First-principles data

| Crystal | Space group | System | Functional | Remark | Result |
|---|---|---|---|---|---|
| monoclinic CoInTiSe3 | No. 11 | - | r²SCAN | - | electron mass (along b) 1.1 m_e; electron mass (at 11° from the normal to the ab plane) 2.4 m_e; electron mass (at 11° from a) 5.1 m_e |
| Ta5Nb6Pd | Immm | - | r²SCAN | - | interband ε2 (0.5 eV) 108; interband ε2 (0.75 eV) 72; interband ε2 (1 eV) 53; interband ε2 (1.25 eV) 39; interband ε2 (1.5 eV) 29; interband ε2 (2 eV) 23 |
| orthorhombic LaInS3 | No. 62 | N(S), site 4c at 0.48 0.25 0.12, in the growth that favours it most | r2SCAN with HSE06 band edges | - | formation energy with Fermi level at valence band top (charge +1) 1.83 eV; formation energy with Fermi level at valence band top (charge -1) 3.47 eV |
| monoclinic Sr2ZnInN | No. 11 | - | r2SCAN+rVV10 | metallic, and in good metals electrons carry most of the heat | bulk over shear modulus 2.27; longitudinal sound speed 3.68 km/s; transverse sound speed 1.94 km/s; mean sound speed 2.17 km/s; Debye temperature 220 K; minimum lattice thermal conductivity 0.49 W/(m K) |
| orthorhombic Y4UP5 | No. 71 | - | r²SCAN | - | plasma frequency 1.81 eV; rms Fermi velocity 4.11 ×10⁵ m/s; resistivity times mean free path 67.6 ×10⁻¹⁶ Ω m²; lowest plasma frequency 1.71 eV; highest plasma frequency 1.97 eV; resistivity times mean free path along best axis 49.9 ×10⁻¹⁶ Ω m² |
| w-AlN | - | S(N)-V(N) pair | r²SCAN | - | binding energy (positive if they attract) (S_N(+1) + v_N(+2) → S_N–v_N(+3)) -0.83 eV; binding energy (positive if they attract) (S_N(+1) + v_N(+1) → S_N–v_N(+2)) -0.34 eV; binding energy (positive if they attract) (S_N(+1) + v_N(0) → S_N–v_N(+1)) 0.49 eV; binding energy (positive if they attract) (S_N(+1) + v_N(-1) → S_N–v_N(0)) 1.26 eV; binding energy (positive if they attract) (S_N(0) + v_N(-1) → S_N–v_N(-1)) 1.60 eV; binding energy (positive if they attract) (S_N(0) + v_N(-2) → S_N–v_N(-2)) 1.46 eV |
| orthorhombic Ti3VAl2 | No. 65 | - | r²SCAN | - | resistivity times mean free path along worst axis 38.6 ×10⁻¹⁶ Ω m²; spin polarisation of current -29 % |
| monoclinic Ni11IrTa6Te12 | No. 8 | - | r2SCAN+rVV10 | - | energy of formation -0.39 eV/atom |
| rhombohedral CsPrS2 | No. 166 | S(i), in the growth that favours it most | r2SCAN+rVV10 with HSE06 band edges | - | formation energy with Fermi level at valence band top (charge +4) 0.66 eV; formation energy with Fermi level at valence band top (charge +3) 0.19 eV; formation energy with Fermi level at valence band top (charge +2) -0.06 eV; formation energy with Fermi level at valence band top (charge +1) 0.72 eV; formation energy with Fermi level at valence band top (charge 0) 1.21 eV; formation energy with Fermi level at valence band top (charge -2) 6.72 eV |
| monoclinic Ba2Ti3S8 | No. 12 | - | r2SCAN+rVV10 | - | density 3.50 g/cm³ |
| tetragonal PtBi4 | No. 88 | - | r2SCAN+rVV10 | - | states at the Fermi level per eV per atom of its element (Pt 5d) 0.24; states at the Fermi level per eV per atom of its element (Bi 6s) 0.032; states at the Fermi level per eV per atom of its element (Bi 6p) 0.45 |
| RhPt2Ga8 | C2/m | - | r²SCAN | - | bulk modulus 105 GPa |
| tetragonal Al2SiSe | No. 122 | - | r²SCAN | - | powder d 35.5 pm/V; largest d with pump and harmonic polarised alike 48.5 pm/V; Miller ratio 0.071 pm/V |
| rhombohedral Mg3V2O8 | No. 166 | v(O), site 18h at 0.15 0.85 0.58 | DD-RSH-CAM | further charges may be stable | transition level above valence band (+1/0) 4.78 eV; transition level below conduction band (+1/0) 2.14 eV |
| monoclinic Pt2VS6 | No. 12 | - | r2SCAN-L | doubtful: it includes the strain energy of another functional's geometry | energy of formation -0.56 eV/atom |
| LuBi(BO3)2 | R-3 | Be on B's site, in the growth that favours it most | r2SCAN with HSE06 band edges | - | formation energy with Fermi level in mid gap 0.07 eV |
| amorphous Si69Zr16Al15 oxide | - | - | r2SCAN+rVV10 | a learned potential made the glass | electronic dielectric constant 2.55; static dielectric constant 6.08 |
| V0.5Ti0.5N | No. 225 | randomly mixed alloy | r²SCAN | - | volume 9.3 Å³/atom |
| Co2Si-type Ni2Ge | - | at 600 K | r²SCAN | metallic, and in good metals electrons carry most of the heat; by r2SCAN, their part is 33 W/(m K) at 300 K; the lattice part leaves out scattering by electrons, so may be too high | lattice thermal conductivity 1.4 W/(m K); isotopically pure lattice thermal conductivity 1.4 W/(m K); lattice thermal conductivity in 100 nm grains 1.3 W/(m K); lattice thermal diffusivity 0.41 mm²/s; isochoric heat capacity 3.52 MJ/(m³ K); heat capacity weighted anharmonic linewidth percent of frequency 7.9 |
| cubic AgRu7 | No. 225 | - | MACE-MPA-0 (machine-learned potential) | - | bulk modulus 278 GPa |
| full-Heusler Co2MnSi | - | (331) surface | r²SCAN | - | surface energy 2.65 J/m2 |
| monoclinic Na2Sr3PaSe6 | No. 12 | - | r2SCAN+rVV10 | - | distance to the next valence band of its spin 1.72 eV; distance to the valence top of the other spin 1.64 eV |
| orthorhombic PtGeSe | No. 29 | F(Se), in the growth that favours it most | r2SCAN with HSE06 band edges | further charges may be stable | formation energy with Fermi level in mid gap 0.70 eV |
| orthorhombic Ta2Al3Pb | No. 69 | - | OFR2 | - | energy of formation 0.14 eV/atom |